Calculated properties

compound & symmetry & theory & remark & highest polar LO phonon frequency [cm-1] \\
\hline
α-Sm$_2$S$_3$ & - & DFT (r2SCAN) & - & 336 \\
CaIr$_2$P$_2$ & P3$_2$21 & DFT (r2SCAN) & - & 529 \\
Cs$_2$Pt & P6$_3$/mmc & DFT (r2SCAN) & - & 86 \\
skutterudite Co$_2$Ge$_3$S$_3$ & - & DFT (r2SCAN) & - & 385 \\
HgBeS2 & I-42d & DFT (r2SCAN) & - & 567 \\
Ruddlesden–Popper Nd$_2$Ti$_2$O$_5$S$_2$ & - & DFT (r2SCAN) & - & 1027 \\
NaSiBO4 & P63 & DFT (r2SCAN) & - & 1178 \\
Ca2YW2O8(AsO4) & I41/a & DFT (r2SCAN) & - & 938 \\
Tm2OS2 & P21/c & DFT (r2SCAN) & - & 513 \\
CsPdAlF$_6$ & Pnma & r2SCAN and HSE06 & - & 688 \\
AlSiP & R3m & DFT (r2SCAN) & - & 504 \\
ZnNiF$_5$ & C2/c & r2SCAN+U and HSE06 & - & 720 \\
CaPO3F·2H2O & P-1 & r2SCAN and r2SCAN+rVV10 & - & 3703 \\
CuAlS$_2$ & P-4m2 & DFT (r2SCAN) & - & 503 \\
dolerophanite (Cu$_2$O(SO$_4$)) & - & r2SCAN and HSE06 & - & 1279 \\
Gd$_3$OsO$_7$ & Amm2 & r2SCAN and HSE06 & - & 842 \\
Sr$_2$MoO$_5$ & P1 & DFT (r2SCAN) & - & 899 \\
K$_2$Cr$_2$O$_7$ & C2/c & DFT (r2SCAN) & - & 1046 \\
Sc$_2$HfVO$_6$ & R3 & r2SCAN+U and HSE06 & - & 711 \\
ZnNiAl$_4$O$_8$ & R3m & r2SCAN+U and HSE06 & - & 837 \\
Rb$_2$KCoF$_6$ & C2/m & r2SCAN+U and HSE06 & has imaginary modes & 554 \\
Cu2CoO3 & Pmmn & r2SCAN+U and HSE06 & - & 634 \\
ZnNiCoF$_6$ & P-31c & r2SCAN+U and HSE06 & - & 518 \\
hexagonal RbMgF$_3$ & - & DFT (r2SCAN) & - & 535 \\
antifluorite Li$_2$Te & - & DFT (r2SCAN) & - & 334 \\